First-principles data

Calculations on Sc4IrGa3 (P4/mmm) with r²SCAN (remark: elastically unstable) yield a density ρ of 6.66 g/cm3.
With r2SCAN + spin-orbit coupling, we obtain for YCuSe2 (P21/c) a valence-band spin splitting Δv of 0.00 meV, a linear spin-splitting coefficient for holes of 0.00 eV Å, a CB spin splitting of 0.00 meV and a linear spin-splitting coefficient of the conduction band of 0.00 eV Å.
Calculations on BaCa₂CuF₈ (#2) with r2SCAN shifted to the HSE06 gap yield a direct optical absorption onset E_onset at 1 μm⁻¹ of 5.56 eV, a computed offset of the absorption onset above the band gap of 0.06 eV, a direct optical absorption onset E_onset at 10 μm⁻¹ of 7.48 eV, an α_dir(589 nm) of 0.00 per μm and an ideal solar conversion efficiency of a 0.5 micron thick PV cell without phonon-assisted absorption of 0.0 %.
Calculations on YNiB₄ (#55) with r²SCAN yield a B–B nearest-neighbor distance of 1.71 angstrom, a nearest-neighbour Ni–B distance of 2.22 angstrom and a nearest-neighbour Y–B distance of 2.58 angstrom.